When CrBi3As in C2/c is calculated with r2SCAN+rVV10 (remark: the magnetic order is undecided), the total spin moment is 0.02 μB/formula unit.

We ran r2SCAN meta-GGA on ZrRu3C in Pm-3m and found that its total spin moment is 0.00 μB/formula unit.

We ran r2SCAN+rVV10 on BiInSe2 in P6_3/mmc and found that its total spin moment is 0.00 μB/formula unit.

When Ca3PbV12O32 in C2/m is calculated with HSE06 hybrid DFT (remark: the magnetic order is undecided), the total spin moment is 4.00 μB/formula unit.

When YbGd2In3 in P-3m1 is calculated with r2SCAN meta-GGA (remark: 4f moments left out; another spin order may be lower), the total spin moment is 14.78 μB/formula unit.

We ran r2SCAN meta-GGA on LiTi4C3ON in R3m and found that its total spin moment is 0.00 μB/formula unit.

We ran DFT (PBE) on Sc2CrFeO6 in R3 (remark: another spin order may be lower) and found that its total spin moment is 2.0 μB/formula unit.

When Ti3Co3Si2Ge in P-6 is calculated with r2SCAN+rVV10 (remark: another spin order may be lower), the total spin moment is 1.38 μB/formula unit.

We ran r2SCAN meta-GGA on Mg2Mn2S3Te in Pm and found that its total spin moment is 0.00 μB/formula unit.

We ran r2SCAN+rVV10 on SnGeRu2Se2 in Pm and found that its total spin moment is 0.00 μB/formula unit.

When CsTlGe2Te4 in P2_1/c is calculated with r2SCAN+rVV10, the total spin moment is 0.00 μB/formula unit.

We ran PBE+U on Ca3CoIrO6 in C2/c (remark: other calculations of this phase find no net moment) and found that its total spin moment is 2.00 μB/formula unit.

We ran DFT (PBEsol) on Fe3CoNi8 in Pmmm (remark: another spin order may be lower) and found that its total spin moment is 14.52 μB/formula unit.

When MnPdBr6 in C2/m is calculated with r2SCAN+U+rVV10, the total spin moment is 0.00 μB/formula unit.

When Li5CrO4 in P2/m is calculated with r2SCAN+U, the total spin moment is 0.00 μB/formula unit.

When YMg3AsP2 in P-3m1 is calculated with r2SCAN+rVV10, the total spin moment is 0.00 μB/formula unit.

When ScTaRu2 in Fm-3m is calculated with r2SCAN meta-GGA, the total spin moment is 0.00 μB/formula unit.

When Ho3Cu4Ge4 in Immm is calculated with r2SCAN meta-GGA (remark: 4f moments left out), the total spin moment is 0.00 μB/formula unit.

We ran HSEsol on Ge4Te3Se in R3m and found that its total spin moment is 0.00 μB/formula unit.

When EuCu4P3 in P4/mmm is calculated with r2SCAN meta-GGA, the total spin moment is 6.6 μB/formula unit.

We ran r2SCAN meta-GGA on Y2RhIrW2O12 in Pc and found that its total spin moment is 0.00 μB/formula unit.

We ran r2SCAN meta-GGA on ScZr3N5 in Pnma and found that its total spin moment is 0.00 μB/formula unit.

We ran rev-vdW-DF2 on LuBiTe in P4/nmm and found that its total spin moment is 0.00 μB/formula unit.

We ran r2SCAN meta-GGA on Ta2NiZn3 in P63/mmc and found that its total spin moment is 1.28 μB/formula unit.

We ran r2SCAN meta-GGA on Ti3Mn2Hg in P4/mmm and found that its total spin moment is 0.00 μB/formula unit.

When vanadium monoxide (VO) in P-1 is calculated with SCAN, the total spin moment is 0.00 μB/formula unit.

We ran r2SCAN+U on MnPtI6 in R-3 and found that its total spin moment is 0.00 μB/formula unit.

When Li2Mn3AlO8 in C2/m is calculated with r2SCAN+U, the total spin moment is 0.00 μB/formula unit.

We ran r2SCAN meta-GGA on Eu3InO in Pm-3m (remark: the magnetic order is undecided) and found that its total spin moment is 0.00 μB/formula unit.

We ran r2SCAN meta-GGA on CoIn2Cu2 in Fmmm (remark: another spin order may be lower) and found that its total spin moment is 1.93 μB/formula unit.

When CoIr3Ni2Si3 in P3m1 is calculated with DFT (PBEsol) (remark: another spin order may be lower), the total spin moment is 1.17 μB/formula unit.

When PbCu2Sc2O5 in C2/m is calculated with r2SCAN+rVV10, the total spin moment is 0.00 μB/formula unit.